Q: What does PBE give for Mg<sub>3</sub>HgSTe<sub>3</sub> [P3m1, No. 156]?
A: The cell volume (8 atoms) is 256.0 Å³.

Task: estimate the r²SCAN result for TiCoNiAl<sub>5</sub> [I4mm, No. 107].
Answer: cell volume V 216.9 Å³ and number of atoms in the cell 16